Compound  Symmetry  System  Method  B0 [GPa]  experiment
orthorhombic cadmium metatitanate (CdTiO3)  Pna21, no. 33  -  DFT (r2SCAN)  169  CdTiO3 (perovskite, Pnma): bulk modulus 212 GPa (adiabatic aggregate value)
orthorhombic Hf1 N4 Si1 Zr1  Imma, no. 74  -  DFT (r2SCAN)  246  -
monoclinic Ba1 O9 V4  P2/c, no. 13  -  r²SCAN+U  89  -
BaYAu2Ge2  P-3m1  -  DFT (r2SCAN)  70  -
orthorhombic Au4 Cu3 Pt1  Pmmm, no. 47  on the lattice of NiAu4Cu3  DFT (PBEsol)  236  -
Pd2AgCu2In  P-6m2  -  SevenNet-l3i5 (machine-learned potential)  127  -
hexagonal Bi1 Pd1  P63/mmc, no. 194  -  DFT (r2SCAN)  100  -
BiAuP2S6  R3  -  DFT (r2SCAN)  20  -